Calculated properties

Sr3Zn2P4 [C2/m, No. 12] was studied in r2SCAN meta-GGA, where its mean nearest-neighbour (NN) distance of strontium for a coordination number of 6 equals 3.129 angstrom.